Simulation summary

When a trigonal BaMg₂P₂(10-11)/hexagonal SrTa₄O₁₁(11-22) heterostructure is calculated with r²SCAN+rVV10 with HSE06 band edges, the valence band discontinuity ΔE_v (positive if higher in BaMg₂P₂) is 3.46 eV and the conduction band discontinuity ΔE_c (positive if higher in BaMg₂P₂) is 0.31 eV. We ran r²SCAN+rVV10 with HSE06 band edges on Pm-3m KMgF3(110) on Cmc21 Sr2Nb2O7(010) and found that its valence band discontinuity ΔE_v (positive if higher in KMgF₃) is -3.07 eV and its conduction band discontinuity ΔE_c (positive if higher in KMgF₃) is 2.67 eV. We ran r²SCAN+rVV10 with HSE06 band edges on a monoclinic PbTi₃O₇(100)/tetragonal CuGaSe₂(110) heterostructure and found that its valence band discontinuity ΔE_v (positive if higher in PbTi₃O₇) is -1.27 eV and its conduction band discontinuity ΔE_c (positive if higher in PbTi₃O₇) is 0.65 eV. When a cubic GaN(100)/orthorhombic BiF₃(010) heterostructure is calculated with r²SCAN+rVV10 with HSE06 band edges, the valence band discontinuity ΔE_v (positive if higher in GaN) is 1.42 eV.